monoclinic NaH3Se2O6 (space group P21/c) / r²SCAN shifted to the HSE06 gap / n∞ 1.72 / ion-clamped dielectric constant 2.96 / refractive index at a wavelength of 589 nm 1.75 / long-wavelength birefringence 0.123 / optical anisotropy Δn (589 nm) 0.132 / νd 41
Co3Ni (space group Pm-3m), at 8 GPa / LDA (remark: doubtful: it includes the strain energy of another functional's geometry) / relative enthalpy ΔH vs. the P-6m2 polymorph 13.09 meV/atom
rhombohedral AgScSeS (space group R3m), holes / r²SCAN + SOC / (S²σ/τ)_max at room temperature subject to abs(S) ≥ 100 μV/K 2.8 ×10¹⁰ W/(m K² s) / (S²σ/τ)_max at T = 600 K subject to abs(S) ≥ 100 μV/K 18 ×10¹⁰ W/(m K² s)
tetragonal Mn2MoAl (space group P4/mmm) / r2SCAN / saturation magnetic polarisation Js 1.07 T / electron spin polarisation at εF 42 %
tetragonal ZrSiO4 (space group I41/amd), Al–Al complex (Al_Si–Al_Si) / PBE0 (remark: Al_Si–Al_Si(+2) can rearrange into a lower defect; the host may rearrange around Al_Si–Al_Si(+2); the host may rearrange around Al_Si–Al_Si(+1)) / (+2/+1) charge transition level above the VBM 0.40 eV
tetragonal CaPdPtSi2 (space group I-4m2) / r2SCAN / magnitude of CQ(Pd) 38.7 MHz / highest zero-field quadrupole resonance frequency of the Pd nuclei 11.6 MHz / asymmetry parameter η of the Si EFG tensor 0.64
Y8BiAs3Te4 (space group R-3m) / r²SCAN+rVV10 / Y–As nearest-neighbor distance 2.88 angstrom / Y–Bi nearest-neighbor distance 3.02 angstrom / Y–Te nearest-neighbor distance 3.04 angstrom
SrCaZnIn (space group F-43m) / r2SCAN / wavelength at the reflectance minimum 610 nm / reflectivity at the dip 52 %
CsRuSe2 (space group C2/c) / r²SCAN+rVV10 / magnitude of CQ(Ru) 136 MHz / highest zero-field quadrupole resonance frequency of the Ru nuclei 40.9 MHz / Se-site Vzz -14.3 ×10²¹ V/m² / asymmetry parameter η of the Se EFG tensor 0.37
L12 Ni3Sn (space group Pm-3m), vanadium substituting for Sn, 1 out of 8 / HSE06 / substitution energy E_sub 0.2 eV
B1 RbBr / HSE06+D3 / top Γ-point phonon frequency ν_max with the long-range dipole-dipole (LO-TO) correction 132 1/cm / long-wavelength LO phonon frequency ωLO 132 1/cm [expt.: zone-centre LO phonon 127 cm⁻¹ (infrared reflectivity oscillator fit)]
stannite Ag2CdGeSe4, CB electrons / HSE06 + SOC / thermopower at 900 K for a doping level of 1e+18 cm⁻³ -356 uV/K / thermopower at 900 K for a doping level of 1e+19 cm⁻³ -181 uV/K / thermopower at 900 K for a doping level of 1e+20 cm⁻³ -70 uV/K